Nb₂Mn₃Ga (space group P6₃/mmc), double counting: fixed, bands: r2scan, kelvin: 600 by r2SCAN+DMFT at 600 K with a fixed double counting, paramagnetic => paramagnetic DMFT band gap 0.0 eV, maximum persistent local moment μ_loc (one Cartesian component, paramagnetic DMFT) 1.07 μB, largest equal-time local moment along one axis in DMFT 2.28 μB
Fe₅Ga₂Si (space group C2/m), double counting: fixed, bands: r2scan, kelvin: 600 by r2SCAN+DMFT at 600 K with a fixed double counting, paramagnetic => paramagnetic DMFT band gap 0.0 eV, maximum persistent local moment μ_loc (one Cartesian component, paramagnetic DMFT) 2.08 μB, largest equal-time local moment along one axis in DMFT 2.47 μB
Ni₆GaSi (space group P4/mmm) by r2SCAN+DMFT at 600 K with a fixed double counting, paramagnetic => paramagnetic DMFT band gap 0.0 eV, DMFT mass renormalization 1.50, Sommerfeld coefficient γ per formula unit from DMFT 26.7 mJ/(mol K²), largest equal-time local moment along one axis in DMFT 1.00 μB, maximum persistent local moment μ_loc (one Cartesian component, paramagnetic DMFT) 0.10 μB
Fe₂CuAl₂ (space group I4/mmm), double counting: fixed, bands: pbesol, kelvin: 600 by PBEsol+DMFT at 600 K with a fixed double counting, paramagnetic => paramagnetic DMFT band gap 0.0 eV, DMFT mass renormalization 3.34, Sommerfeld coefficient γ per formula unit from DMFT 87.5 mJ/(mol K²), maximum persistent local moment μ_loc (one Cartesian component, paramagnetic DMFT) 1.42 μB, largest equal-time local moment along one axis in DMFT 2.13 μB